DFT results

r2SCAN meta-GGA run on Ge2NiTi2 [P-4m2] finished: unit cell volume = 1162 Å³, number of formula units Z = 15
PET-MAD-S 1.6 (machine-learned potential) run on Ca2HfPSb3Zr [Pm] finished: unit cell volume = 209.3 Å³, number of formula units Z = 1
HSE06 hybrid DFT run on LiNa3O16Re4 [P-43m] finished: unit cell volume = 729.8 Å³, number of formula units Z = 1, volume per atom = 30.41 Å³
MACE-MPA-0 (machine-learned potential) run on AsHgP [R3m] finished: unit cell volume (hexagonal axes, 9 atoms) = 247.8 Å³, volume per atom = 27.53 Å³
HSE06 hybrid DFT run on HfPdRh2 [P4/mmm] finished: unit cell volume (Z = 1) = 60.56 Å³
r2SCAN meta-GGA run on ZrTi3Pd4In2Sb2 [C2] finished: unit cell volume = 482.3 Å³, number of formula units Z = 2
r2SCANh run on CaIO2Sb [P21/m] finished: unit cell volume (Z = 2) = 221.4 Å³
GGA-PBEsol run on Ge2MoTi2 [P4/mbm] finished: unit cell volume (10 atoms) = 152.4 Å³